## cesium palladium mercury chloride (Cs2PdHgCl6) in I4/mmm, tetragonal
PBEsol results
conventional cell volume (Z = 2): 575.6 Å³
volume per atom: 28.78 Å³

## TiO2 in P42/nmc
PBE results
volume of the unit cell: 61.21 Å³
number of formula units Z: 2

## Cs2SnI6 in Fm-3m
revPBE results
unit cell volume: 2012 Å³
number of atoms in the cell: 36
volume per atom: 55.90 Å³

## Ho-211 (CuHo2BaO5)
HSE06+D3 results
unit-cell volume (36 atoms): 469.1 Å³